Calculated properties

DFT-r2SCAN predicts that cesium hexafluorostannate (Cs2SnF6) (space group Fm-3m) has a unit cell volume (36 atoms) of 764.3 Å³.

SCAN+rVV10 predicts that TiTa2C2 (space group Immm) has a conventional cell volume (Z = 2) of 125.7 Å³.

DFT-HSE06 predicts that ordered HfPtSTe2.5Se0.5 (space group Cm) (remark: doubtful: it relaxed to a cell whose proportions differ from the given one's by over 8%) has a conventional cell volume of 661.3 Å³, a number of atoms in the cell of 24 and a volume per atom of 27.56 Å³.

DFT-HSE06 gives lithium metatitanate (Li2TiO3) (space group Cmc21) a unit cell volume of 265.7 Å³ and a number of formula units Z of 4.

DFT-PBE predicts that HfZrSe4 (space group I-4m2) has a conventional cell volume of 325.1 Å³ and a number of formula units Z of 2.

DFT-PBEsol predicts that CdIn (space group P4/nmm) has a unit-cell volume (Z = 2) of 92.40 Å³ and a volume per atom of 23.10 Å³.

PET-OMat-S (machine-learned potential) predicts that CoPtGeSi (space group Pmc21) has a conventional cell volume of 113.4 Å³ and a number of formula units Z of 2.

DFT (LDA) gives Pb3SrO4 (space group Pm-3m) a volume of the conventional unit cell of 134.2 Å³ and a number of atoms in the cell of 8.